Computed values

When rubidium palladium fluoride (RbPd2F5) [Imma] is calculated with r²SCAN+rVV10, the maximum atomic magnetic moment μ_max is 1.36 μB, the μ_0M_s is 0.00 T and the energy gain of the FM state over the most stable alternative spin configuration is -15 meV per magnetic atom.
When hafnium iron arsenide (HfFe4As2) [P42/mnm] is calculated with DFT (r2SCAN), the maximum atomic magnetic moment μ_max is 2.59 μB, the μ_0M_s is 1.16 T, the magnitude of the spin polarisation P at the Fermi energy is 58 % and the energy gain of the FM state over the most stable alternative spin configuration is 57 meV per magnetic atom.
When Ba6Mn2PdTe3O18 [P-3m1] is calculated with r²SCAN+U, the maximum atomic magnetic moment μ_max is 4.07 μB, the μ_0M_s is 0.00 T and the energy gain of the FM state over the most stable alternative spin configuration is -125 meV per magnetic atom.
We ran DFT (r2SCAN) on rubidium potassium iron selenide (RbKFe2Se4) [C2] and found that its maximum atomic magnetic moment μ_max is 3.35 μB and its μ_0M_s is 0.00 T.
When lithium manganese vanadium fluoride (Li2MnVF6) [P2/c] is calculated with r²SCAN+U, the maximum atomic magnetic moment μ_max is 4.25 μB, the μ_0M_s is 0.00 T and the energy gain of the FM state over the most stable alternative spin configuration is -22 meV per magnetic atom.
We ran DFT (r2SCAN) on Ni21Ge2B6 [Fm-3m] and found that its maximum atomic magnetic moment μ_max is 0.57 μB, its μ_0M_s is 0.06 T, its magnitude of the spin polarisation P at the Fermi energy is 16 % and its energy gain of the FM state over the most stable alternative spin configuration is 19 meV per magnetic atom.
We ran r²SCAN+U on Ni2FeSbO6 [R-3] and found that its maximum atomic magnetic moment μ_max is 4.03 μB, its μ_0M_s is 0.00 T and its energy gain of the FM state over the most stable alternative spin configuration is -32 meV per magnetic atom.
We ran DFT (r2SCAN) on MnNi4H4 [I4/m] and found that its maximum atomic magnetic moment μ_max is 3.49 μB, its μ_0M_s is 0.78 T, its magnitude of the spin polarisation P at the Fermi energy is 14 % and its energy gain of the FM state over the most stable alternative spin configuration is 35.8 meV per magnetic atom.